- Ca2IrO6Sr2 (C2): r2SCAN width of the fully spin-polarized energy window below the VBM 0.20 eV, opposite-spin conduction band edge above the CBM 2.84 eV
- MgMnO12P3Ti (Cc): r2SCAN+U width of the fully spin-polarized energy window below the VBM 0.97 eV, opposite-spin conduction band edge above the CBM 1.02 eV
- La2O6RhZn (P21/c): r2SCAN width of the fully spin-polarized energy window below the VBM 0.15 eV, opposite-spin conduction band edge above the CBM 1.87 eV
- Cd2F9Tl3V (P-3m1): r2SCAN+U width of the fully spin-polarized energy window below the VBM 3.90 eV, opposite-spin conduction band edge above the CBM 0.05 eV
- C24H24MnN6O8S2 (P-1): r2SCAN+rVV10 width of the fully spin-polarized energy window below the VBM 0.60 eV, opposite-spin conduction band edge above the CBM 0.03 eV
- Cl3La3O6Pu (P21): r2SCAN+U width of the fully spin-polarized energy window below the VBM 0.37 eV, opposite-spin conduction band edge above the CBM 1.09 eV
- Cs4Ce3YSe8 (R-3m): r2SCAN+rVV10 width of the fully spin-polarized energy window below the VBM 0.02 eV, opposite-spin conduction band edge above the CBM 0.03 eV
- Br6MnNp (R-3): r2SCAN+U width of the fully spin-polarized energy window below the VBM 0.42 eV, opposite-spin conduction band edge above the CBM 1.01 eV
- K3UNb2O9 (P-3m1): r2SCAN+U width of the fully spin-polarized energy window below the VBM 0.91 eV, opposite-spin conduction band edge above the CBM 0.04 eV
- Br6CeNa2Tl (R3): r2SCAN+U width of the fully spin-polarized energy window below the VBM 0.79 eV, opposite-spin conduction band edge above the CBM 0.85 eV
- BaH2O14Se4V2 (P21/c): r2SCAN+U width of the fully spin-polarized energy window below the VBM 1.47 eV, opposite-spin conduction band edge above the CBM 0.65 eV
- Cs3O16P3Re4 (P-43m): r2SCAN width of the fully spin-polarized energy window below the VBM 1.57 eV, opposite-spin conduction band edge above the CBM 0.35 eV
- CaMg30MnO32 (P4/mmm): r2SCAN+U width of the fully spin-polarized energy window below the VBM 1.91 eV, opposite-spin conduction band edge above the CBM 0.08 eV
- Ce3LiO16P4 (P1): r2SCAN+U width of the fully spin-polarized energy window below the VBM 1.56 eV, opposite-spin conduction band edge above the CBM 0.21 eV
- C14H20Co3N22O10 (P-1): r2SCAN+rVV10 width of the fully spin-polarized energy window below the VBM 0.19 eV, opposite-spin conduction band edge above the CBM 0.93 eV
- Cu2Mn3O24P6Sn (P1): r2SCAN+U width of the fully spin-polarized energy window below the VBM 0.96 eV, opposite-spin conduction band edge above the CBM 0.01 eV